crystal  space group  method  result
CrFe₂ZnN  P4/mmm  PBEsol  conventional cell volume (Z = 1) 51.59 Å³; volume per atom 10.32 Å³
V₂CS₂  P3̄m1  r²SCAN+rVV10  conventional cell volume 67.85 Å³; number of formula units Z 1
BiAsSeTe2  R3m  PET-MAD-S 1.6+D3(BJ) (machine-learned potential)  unit-cell volume (hexagonal axes, Z = 3) 443.4 Å³; volume per atom 29.56 Å³
BaCa2As2  P-3m1  HSE06  unit-cell volume 164.9 Å³; number of atoms in the cell 5
PbSnSe₃  P4/mbm  MACE-MPA-0 (machine-learned potential)  cell volume V (Z = 2) 286.5 Å³
KSiAsTe  Pca2₁  r²SCAN  unit cell volume 501.8 Å³; number of formula units Z 4; volume per atom 31.36 Å³
K2NiF4-type Rb₂NiF₄  -  r²SCAN  unit cell volume 228.9 Å³; number of atoms in the cell 14
Zr2InN  P63/mmc  HSE12  unit cell volume (Z = 2) 138.0 Å³; volume per atom 17.25 Å³
Ge₂Si  P3m1  PET-OMAD-S (machine-learned potential)  unit-cell volume 260.7 Å³; number of formula units Z 4
K₂NaGaH₆  Fm3̄m  PET-OMAD-S (machine-learned potential)  volume of the unit cell (Z = 4) 518.4 Å³; volume per atom 12.96 Å³
RbSr₂V₃O₁₀  P4/mmm  PBE+U  unit cell volume 213.9 Å³; number of atoms in the cell 16
Mg₃ZnS₄  Cm  PBE  volume of the unit cell (16 atoms) 357.3 Å³
Li2CuAl3O6  C2/m  SevenNet-l3i5 (machine-learned potential)  unit cell volume (Z = 2) 220.7 Å³; volume per atom 9.197 Å³
potassium cyanide (KCN)  Pmmn  r²SCAN+D3(BJ)  unit-cell volume 132.3 Å³; number of atoms in the cell 6
BaZnBiF  P4/nmm  PBEsol  volume of the conventional unit cell (Z = 2) 193.2 Å³
Sr₂HgAsSb  Cmc2₁  PBEsol  cell volume V (20 atoms) 601.7 Å³
Si₂H₅Cl₂  P1  r²SCAN+D4  conventional cell volume (Z = 2) 321.1 Å³
bismuth telluride (Bi₂Te₃)  C2/m  PBE+D3(BJ)  cell volume V 340.7 Å³; number of formula units Z 2; volume per atom 34.07 Å³
MgCd₃STe₃  Pm  HSE06  unit cell volume (8 atoms) 257.3 Å³
gold(I) bromide (AuBr)  P4₂/ncm  PBE+D3(BJ)  cell volume 218.4 Å³; number of formula units Z 4; volume per atom 27.30 Å³
VMoN  P4/nmm  PBEsol  unit cell volume 64.95 Å³; number of atoms in the cell 6; volume per atom 10.82 Å³
Hf₂WTiO₈  Cmm2  PET-OMat-S (machine-learned potential)  cell volume V (24 atoms) 291.0 Å³
uranium trisilicide (USi₃)  Pm3̄m  optB88-vdW  conventional cell volume 66.84 Å³; number of formula units Z 1
Na₂Zn₇Sn₂As₈  P4̄m2  r²SCAN+rVV10  conventional cell volume (19 atoms) 417.4 Å³; volume per atom 21.97 Å³